DFT results

tetragonal Y₂Pt₃CuSi₄ [P4̄m2, tetragonal]
functional: DFT (r2SCAN)
elastic constant C11: 238 GPa
elastic constant C12: 87.1 GPa
elastic constant C13: 135 GPa
elastic constant C33: 230 GPa
elastic constant C44: 70.3 GPa
elastic constant C66: 43.1 GPa

trigonal Sr₂MgH₆ [P3̄m1, trigonal]
functional: DFT (r2SCAN)
elastic constant C11: 100 GPa
elastic constant C12: 14.7 GPa
elastic constant C13: 24.5 GPa
elastic constant C33: 93.4 GPa
elastic constant C44: 40.7 GPa
elastic constant C14: -8.2 GPa

tetragonal InSn₂Bi [I4/mmm, tetragonal]
functional: r2SCAN+rVV10
elastic constant C11: 110 GPa
elastic constant C12: 23.3 GPa
elastic constant C13: 22.6 GPa
elastic constant C33: 113 GPa
elastic constant C44: 3.8 GPa
elastic constant C66: 1.1 GPa

Ba6PtAu2Zn [R3]
functional: DFT (r2SCAN)
elastic constant C11: 27.8 GPa
elastic constant C12: 12.8 GPa
elastic constant C13: 15.5 GPa
elastic constant C33: 30.3 GPa
elastic constant C44: 10.8 GPa
elastic constant C14: -1.5 GPa

Y5SiTe4 [I4/m]
functional: r2SCAN+rVV10
elastic constant C16: 16.4 GPa

monoclinic La₅Ga [C2/m, monoclinic]
functional: DFT (r2SCAN)
elastic constant C44: 21.0 GPa
elastic constant C55: 14.8 GPa
elastic constant C66: 20.1 GPa
elastic constant C15: -4.3 GPa
elastic constant C25: -2.2 GPa
elastic constant C35: 7.5 GPa

monoclinic La₈ZnGa₂ [C2/m, monoclinic]
functional: DFT (r2SCAN)
elastic constant C46: 0.6 GPa

monoclinic AsTeSe [C2/m, monoclinic]
functional: r2SCAN+rVV10
elastic constant C11: 38.1 GPa
elastic constant C12: 10.6 GPa
elastic constant C13: 20.4 GPa
elastic constant C22: 76.5 GPa
elastic constant C23: 18.6 GPa
elastic constant C33: 59.4 GPa

Fe3NbV2(PO4)6 [R3]
functional: r2SCAN+U
elastic constant C11: 237 GPa
elastic constant C12: 112 GPa
elastic constant C13: 92.3 GPa
elastic constant C33: 185 GPa
elastic constant C44: 64.3 GPa
elastic constant C14: 1.1 GPa

orthorhombic Ti₃NiIr₂InAl₂ [Amm2, orthorhombic]
functional: DFT (r2SCAN)
elastic constant C44: 82.8 GPa
elastic constant C55: 95.7 GPa
elastic constant C66: 106 GPa

monoclinic Hf₂ZnP [P2₁/m, monoclinic]
functional: DFT (r2SCAN)
elastic constant C11: 264 GPa
elastic constant C12: 109 GPa
elastic constant C13: 70.2 GPa
elastic constant C22: 247 GPa
elastic constant C23: 128 GPa
elastic constant C33: 219 GPa

triclinic Cr₄OF₁₁ [P1, triclinic]
functional: r2SCAN+U
elastic constant C44: 31.9 GPa
elastic constant C55: 30.1 GPa
elastic constant C66: 106 GPa
elastic constant C14: 9.9 GPa
elastic constant C15: -0.9 GPa
elastic constant C16: -2.3 GPa